DFT results

According to DFT-r2SCAN, CdZn<sub>3</sub>Te<sub>4</sub> [P-43m] has a cell volume per atom of 30.2 A^3/atom. At the DFT-r2SCAN level, BaCuAuGe<sub>2</sub> [I-4m2] shows a Ge 4s orbital occupancy per atom of 1.6, a centre of gravity of the occupied Ge 4s states with respect to the Fermi energy of -8.38 eV, a Ge 4p orbital occupancy per atom of 3.3 and a centre of gravity of the occupied Ge 4p states with respect to the Fermi energy of -2.77 eV. According to HSE06+BSE, Al1 Cl5 Cs2 [P4/mmm] has a ground-state direct-exciton binding energy of 1.377 eV and a real part of the complex refractive index at 589 nm with excitonic effects of 1.706. According to r2SCAN with spin–orbit coupling, hole transport in InSeS [P2<sub>1</sub>/c] has a thermoelectric power (TEP) at room temperature with doping of 1e+18 per cubic centimetre of 583 μV/K, a thermoelectric power (TEP) at room temperature with doping of 1e+19 per cubic centimetre of 385 μV/K, a thermoelectric power (TEP) at room temperature with doping of 1e+20 per cubic centimetre of 192 μV/K and a thermoelectric power (TEP) at room temperature with doping of 1e+21 per cubic centimetre of 69 μV/K.